DFT results

Task: estimate the r²SCAN result for Mo₂RhTi₂ [I4/mmm, no. 139].
Answer: energy above the hull (EAH) 0.0 meV atom⁻¹, crystal binding energy relative to isolated atoms 5.71 eV atom⁻¹, D(E_F) 0.39 per eV per atom, bare linear specific-heat coefficient γ_b 4.60 mJ/(mol K²) and volumetric mass density 8.49 g/cm3

Q: What does r²SCAN+rVV10 give for In₃SnTe₄ [I4/mmm, no. 139]?
A: The energy above the hull (EAH) is 46 meV atom⁻¹, the crystal binding energy relative to isolated atoms is 3.03 eV atom⁻¹, the D(E_F) is 0.39 per eV per atom, the bare linear specific-heat coefficient γ_b is 7.44 mJ/(mol K²), the volumetric mass density is 6.70 g/cm3 and the formation enthalpy with spin-orbit coupling is -0.346 eV atom⁻¹.

Task: estimate the r²SCAN result for Ca₃Cu₄Sn₇ [C2/m, no. 12].
Answer: energy above the hull (EAH) 57 meV atom⁻¹, crystal binding energy relative to isolated atoms 3.49 eV atom⁻¹, D(E_F) 0.28 per eV per atom, bare linear specific-heat coefficient γ_b 9.4 mJ/(mol K²), volumetric mass density 6.39 g/cm3 and formation enthalpy with spin-orbit coupling -0.301 eV atom⁻¹

Q: What does r²SCAN give for Ga₂HfTi [P4/mmm, no. 123]?
A: The energy above the hull (EAH) is 89 meV atom⁻¹, the crystal binding energy relative to isolated atoms is 4.66 eV atom⁻¹, the D(E_F) is 0.55 per eV per atom, the bare linear specific-heat coefficient γ_b is 5.12 mJ/(mol K²), the volumetric mass density is 9.03 g/cm3 and the formation enthalpy with spin-orbit coupling is -0.476 eV atom⁻¹.